First-principles data

DFT-r2SCAN predicts that Sc2Pt3Cu3 in Pmmm has a volume of the unit cell (8 atoms) of 119.0 Å³.
DFT-r2SCAN predicts that MnFeAs in Pnma has a volume of the unit cell of 174.1 Å³ and a number of atoms in the cell of 12.
PET-OMat-S (machine-learned potential) predicts that scheelite-type BaWO₄ has a volume of the unit cell (24 atoms) of 424.3 Å³.
DFT-HSE06 predicts that AgVO₃ in R3̄, #148 has a volume of the unit cell (hexagonal axes) of 363.0 Å³ and a number of formula units Z of 6.